Calculated properties

| formula | space group | method | electron band mass [m_0] |
|---|---|---|---|
| orthorhombic PuNa2KO5 | Immm, No. 71 | r²SCAN | 4.80 |
| rhombohedral CuHPO4 (copper(II) hydrogen phosphate) | R-3, No. 148 | r²SCAN | 13.00 |